[r2SCAN meta-GGA] CaCuAuSi₂ (space group I-4m2), (112)-oriented surface, outermost layer Si, subsurface CaCuAu: mean of the two principal surface stresses (tension positive) = 0.5 N/m
[r²SCAN with HSE06 band edges] Ca₂V₂O₇ (space group C2/m), oxygen-site fluorine, 4i site at (0.39, 0, 0.71), under the growth conditions most favorable for the defect (remark: further charges may be stable): E_f(q = +1, EF = E_VBM) = -2.21 eV, E_f(q = 0, EF = E_VBM) = 0.89 eV
[r2SCAN meta-GGA] LiNbO3-type ZnSnO₃ (space group R3c), (11-20)-plane biaxial strain: +3%: lowest optical phonon frequency at Γ (imaginary shown as negative) = 94.21 cm^-1, orientationally averaged electronic relative permittivity εr,∞ = 4.462, orientationally averaged refractive index in the long-wavelength limit = 2.112
[r²SCAN+rVV10] Sr₃LaSe₄ (space group Cmmm): bulk modulus B = 53 GPa